Crystal; Symmetry; Functional; Remark; Result
CaAs; P-62m; r2SCAN+rVV10; -; "elastic constant (C11) 96.7 GPa; elastic constant (C12) 36.6 GPa; elastic constant (C13) 23.2 GPa; elastic constant (C33) 107 GPa; elastic constant (C44) 32.6 GPa"
La2Ru2Ge2C; C2/m; DFT (r2SCAN); -; elastic constant (C46) 2.3 GPa
C4H8Cl2CuN2O4; C2/c; r2SCAN+rVV10; -; elastic constant (C46) -3.9 GPa
TiTa2Ru5B2; P4/mbm; DFT (r2SCAN); -; "elastic constant (C11) 501 GPa; elastic constant (C12) 205 GPa; elastic constant (C13) 164 GPa; elastic constant (C33) 554 GPa; elastic constant (C44) 157 GPa; elastic constant (C66) 179 GPa"
P2O5; Fdd2; DFT (r2SCAN); -; "elastic constant (C11) 115 GPa; elastic constant (C12) 41.2 GPa; elastic constant (C13) 35.5 GPa; elastic constant (C22) 159 GPa; elastic constant (C23) 11.7 GPa; elastic constant (C33) 35.9 GPa"
La2SbS5; Pbam; DFT (r2SCAN); -; "elastic constant (C11) 108 GPa; elastic constant (C12) 40.0 GPa; elastic constant (C13) 63.2 GPa; elastic constant (C22) 126 GPa; elastic constant (C23) 55.1 GPa; elastic constant (C33) 161 GPa"
Sc3Bi2Se; C2/m; r2SCAN+rVV10; -; "elastic constant (C44) 56.9 GPa; elastic constant (C55) 57.3 GPa; elastic constant (C66) 42.7 GPa; elastic constant (C15) -18.2 GPa; elastic constant (C25) 18.6 GPa; elastic constant (C35) 0.4 GPa"
Pd2ZrGa; P63/mmc; DFT (r2SCAN); -; "elastic constant (C11) 241 GPa; elastic constant (C12) 138 GPa; elastic constant (C13) 107 GPa; elastic constant (C33) 257 GPa; elastic constant (C44) 40.3 GPa"
CuMn3(PO4)4; Pm; r2SCAN+U; -; elastic constant (C46) 1.6 GPa
C30H20Cd3N14S12; P-1; r2SCAN+rVV10; -; "elastic constant (C44) 8.1 GPa; elastic constant (C55) 5.1 GPa; elastic constant (C66) 9.3 GPa; elastic constant (C14) -1.5 GPa; elastic constant (C15) 0.6 GPa; elastic constant (C16) -0.4 GPa"
Y2Co2Si2C; C2/m; DFT (r2SCAN); -; "elastic constant (C44) 116 GPa; elastic constant (C55) 69.6 GPa; elastic constant (C66) 82.7 GPa; elastic constant (C15) 7.3 GPa; elastic constant (C25) 3.7 GPa; elastic constant (C35) -24.8 GPa"
Na2Ir(OH)6; P-1; r2SCAN+rVV10; -; "elastic constant (C11) 65.4 GPa; elastic constant (C12) 24.5 GPa; elastic constant (C13) 21.6 GPa; elastic constant (C22) 65.4 GPa; elastic constant (C23) 25.1 GPa; elastic constant (C33) 68.8 GPa"
Cd3Zn2TeSe4; Imm2; r2SCAN+rVV10 and r2SCAN; -; "elastic constant (C11) 81.7 GPa; elastic constant (C12) 31.5 GPa; elastic constant (C13) 44.5 GPa; elastic constant (C22) 93.2 GPa; elastic constant (C23) 50.5 GPa; elastic constant (C33) 67.3 GPa"
Ca5PtAu4; P4/mmm; DFT (r2SCAN); -; "elastic constant (C11) 92.3 GPa; elastic constant (C12) 41.4 GPa; elastic constant (C13) 45.3 GPa; elastic constant (C33) 83.8 GPa; elastic constant (C44) 27.6 GPa; elastic constant (C66) 26.7 GPa"
VO(PO4); C2/m; r2SCAN+rVV10; elastically unstable; "elastic constant (C44) 60.8 GPa; elastic constant (C55) 39.3 GPa; elastic constant (C66) -11.5 GPa; elastic constant (C15) -15.3 GPa; elastic constant (C25) -12.6 GPa; elastic constant (C35) -47.6 GPa"
SrTi2N3; Immm; DFT (r2SCAN); -; "elastic constant (C11) 256 GPa; elastic constant (C12) 112 GPa; elastic constant (C13) 107 GPa; elastic constant (C22) 365 GPa; elastic constant (C23) 102 GPa; elastic constant (C33) 355 GPa"
Ti2VSbN; Cmcm; DFT (r2SCAN); -; "elastic constant (C44) 87.0 GPa; elastic constant (C55) 81.2 GPa; elastic constant (C66) 81.4 GPa"
BaPdGe2Si; I4mm; DFT (r2SCAN); -; "elastic constant (C11) 126 GPa; elastic constant (C12) 57.9 GPa; elastic constant (C13) 56.4 GPa; elastic constant (C33) 127 GPa; elastic constant (C44) 50.0 GPa; elastic constant (C66) 42.7 GPa"
C12H22BN; P21; r2SCAN+rVV10; -; "elastic constant (C11) 21.3 GPa; elastic constant (C12) 8.6 GPa; elastic constant (C13) 8.0 GPa; elastic constant (C22) 17.7 GPa; elastic constant (C23) 4.8 GPa; elastic constant (C33) 23.3 GPa"
FeGeF4; C2/c; r2SCAN+U+rVV10; -; "elastic constant (C44) 5.3 GPa; elastic constant (C55) 17.7 GPa; elastic constant (C66) 15.1 GPa; elastic constant (C15) 5.1 GPa; elastic constant (C25) -0.4 GPa; elastic constant (C35) 5.9 GPa"
Mg8InGa2; C2/m; DFT (r2SCAN); -; "elastic constant (C44) 21.5 GPa; elastic constant (C55) 13.1 GPa; elastic constant (C66) 20.3 GPa; elastic constant (C15) -6.1 GPa; elastic constant (C25) 4.4 GPa; elastic constant (C35) -2.8 GPa"
Sc2AuS; Cmcm; DFT (r2SCAN); -; "elastic constant (C44) 57.0 GPa; elastic constant (C55) 78.0 GPa; elastic constant (C66) 32.1 GPa"
Zn7Ga5; C2/m; DFT (r2SCAN); -; "elastic constant (C11) 162 GPa; elastic constant (C12) 48.3 GPa; elastic constant (C13) 60.6 GPa; elastic constant (C22) 91.2 GPa; elastic constant (C23) 59.5 GPa; elastic constant (C33) 75.8 GPa"
SrCuGa6; P4/mmm; DFT (r2SCAN); -; "elastic constant (C11) 102 GPa; elastic constant (C12) 49.0 GPa; elastic constant (C13) 44.6 GPa; elastic constant (C33) 138 GPa; elastic constant (C44) 38.1 GPa; elastic constant (C66) 30.7 GPa"